First-principles data

When hexagonal SnGaLa in No. 191 is calculated with GGA-PBEsol, the spectral reflectance at 589 nm is 59.72 %, the index of refraction at 589 nm is 3.080, the optical extinction coefficient at a wavelength of 589 nm is 3.733, the index of refraction at 193 nm is 0.773 and the optical extinction coefficient at a wavelength of 193 nm is 2.322.
When orthorhombic CdB2O4 in No. 66 is calculated with HSE06+BSE, the spectral reflectance at 589 nm is 9.470 % and the index of refraction at 589 nm is 1.889.
When tetragonal NiGeOS in No. 129 is calculated with r²SCAN+rVV10, the spectral reflectance at 589 nm is 36.48 %, the index of refraction at 589 nm is 2.248, the optical extinction coefficient at a wavelength of 589 nm is 1.899, the index of refraction at 193 nm is 1.858 and the optical extinction coefficient at a wavelength of 193 nm is 0.988.
We ran SCAN on tetragonal PtBaK2O4 in No. 119 (biaxially strained by +2% in the (001) plane) and found that its spectral reflectance at 589 nm is 20.23 %, its index of refraction at 589 nm is 1.272, its optical extinction coefficient at a wavelength of 589 nm is 1.103, its index of refraction at 193 nm is 2.229 and its optical extinction coefficient at a wavelength of 193 nm is 1.006.